DFT results

| Compound | Space group | System | Theory | Remark | Result |
|---|---|---|---|---|---|
| ZnHg2CdS4 | Cm | ε_[100] = -0.5%, uniaxial | HSE06 | - | computed band gap 1.3 eV |
| Ruddlesden-Popper Sr2TiO4 | I4/mmm | O vacancy, site 4e at 0 0 0.16 | HSE06 | further charges may be stable | transition level above valence band (+2/+1) 3.50 eV; transition level below conduction band (+2/+1) 0.01 eV; transition level above valence band (+1/0) 3.52 eV; transition level below conduction band (+1/0) 0.00 eV |
| BaLi2Br4 | I-42d | - | r2SCAN+rVV10 | - | formation energy -2.0 eV/atom |
| PdAs3 | Im-3 | - | r2SCAN | - | field gradient Vzz (As) 8.04 ×10²¹ V/m²; field gradient's asymmetry (As) 0.88; quadrupole coupling size (As) 60.5 MHz; highest NQR line (As) 34.0 MHz |